DFT results

* burpalite (Na2CaZrSi2O7F2), aluminum at the silicon position (Al_Si), lattice site 4e (0.35, 0.62, 0.83), growth environment where the defect forms most readily: r²SCAN with HSE06 band edges (remark: further charges may be stable) formation energy with Fermi level in mid gap 0.17 eV
* CaBi2O4 (space group C2/m), interstitial Bi, in the growth that favours it most: r²SCAN with HSE06 band edges (remark: further charges may be stable) formation energy with Fermi level in mid gap 0.39 eV
* α-gallium germanium telluride, hydrogen interstitial (H_i), at the defect's most favorable μ limit: r²SCAN+rVV10 with HSE06 band edges formation energy with Fermi level in mid gap 1.61 eV
* NaBr·2H2O (space group P21/c), interstitial H, in the growth that favours it most: r²SCAN+rVV10 with HSE06 band edges formation energy with Fermi level in mid gap 1.80 eV
* ordered Ga0.2Al0.8Sb (space group Imm2, no. 44), antimony-on-gallium antisite (Sb_Ga), at the defect's most favorable μ limit: r²SCAN+rVV10 with HSE06 band edges formation energy with Fermi level in mid gap 1.58 eV
* ordered Mg0.25Hg0.75Se (space group P-43m, no. 215), lanthanum at the mercury position (La_Hg), at the defect's most favorable μ limit: r²SCAN+rVV10 with HSE06 band edges formation energy with Fermi level in mid gap 0.83 eV
* Ag2B2SeS3 (space group C2), N on S's site, site 2b at 0 0.3 0.5, in the growth that favours it most: r²SCAN with HSE06 band edges formation energy with Fermi level in mid gap 1.83 eV
* potassium disilicate (space group Cc, no. 9), oxygen vacancy (V_O), Wyckoff site 4a, (x, y, z) = (0.4, 0.08, 0.22), atomic chemical potentials minimizing the defect formation energy: r²SCAN with HSE06 band edges (remark: further charges may be stable) formation energy with Fermi level in mid gap 0.75 eV
* barium hexafluorotitanate (space group R-3m, no. 166), tantalum at the titanium position (Ta_Ti), at the defect's most favorable μ limit: r²SCAN with HSE06 band edges (remark: further charges may be stable; Its formation energy is below zero at every Fermi level, so either the crystal takes up this defect in bulk, or a competing phase that would limit it isn't listed) formation energy with Fermi level in mid gap -1.91 eV
* KBi2CuS4 (space group Cmc2_1, no. 36), potassium-on-copper antisite (K_Cu), at the defect's most favorable μ limit: r²SCAN with HSE06 band edges formation energy with Fermi level in mid gap 2.22 eV
* cobalt diphosphide (space group P2_1/c, no. 14), carbon at the phosphorus position (C_P), lattice site 4e (0.16, 0.13, 0.82), growth environment where the defect forms most readily: r²SCAN with HSE06 band edges (remark: further charges may be stable) formation energy with Fermi level in mid gap 3.02 eV
* TlHgGaF6 (space group P312, no. 149), fluorine vacancy (V_F), at the defect's most favorable μ limit: r²SCAN with HSE06 band edges (remark: further charges may be stable) formation energy with Fermi level in mid gap 1.23 eV